Formula & Symmetry & Functional & Result \\
\hline
Y$_{11}$Co$_{4}$Bi$_{9}$ & Cmmm & DFT-PBE & volume of the conventional unit cell (Z = 2) 1233 Å³; volume per atom 25.69 Å³ \\
ZrGeO4 & Pmn21 & rigid-ion Morse (force field) & unit cell volume (12 atoms) 133.0 Å³; volume per atom 11.08 Å³ \\
Al5Ga3Ge4O20 & P1 & DFT (r2SCAN) & volume of the unit cell (32 atoms) 374.0 Å³ \\
In$_{2}$Mo$_{3}$O$_{12}$ & Pbcn & DFT (r2SCAN) & conventional cell volume (Z = 4) 1261 Å³; volume per atom 18.54 Å³ \\